Task: estimate the r²SCAN, intrinsic part, bands filled at 300 K result for BiPtSe in P213 (remark: two meshes differ by 33).
Answer: spin Hall conductivity in r2SCAN with the spin along its own flow 39 ħ/e S/cm